r2SCAN with spin–orbit coupling gives p-type carriers in AlCs3Ge2O7 [C2/c, no. 15] (remark: The holes are so heavy that they may hop rather than move in bands, which the calculation assumes) a Seebeck coefficient α for a doping density of 1e+18/cm³ at room temperature of 775 μV K⁻¹, a Seebeck coefficient α for a doping density of 1e+19/cm³ at room temperature of 576 μV K⁻¹, a Seebeck coefficient α for a doping density of 1e+20/cm³ at room temperature of 377 μV K⁻¹ and a Seebeck coefficient α for a doping density of 1e+21/cm³ at room temperature of 174 μV K⁻¹.

HSE06 with spin–orbit coupling predicts that p-type carriers in K2OHBr [P2_1/m, no. 11] has a Seebeck coefficient α for a doping density of 1e+18/cm³ at room temperature of 633 μV K⁻¹, a Seebeck coefficient α for a doping density of 1e+19/cm³ at room temperature of 435 μV K⁻¹ and a Seebeck coefficient α for a doping density of 1e+20/cm³ at room temperature of 245 μV K⁻¹.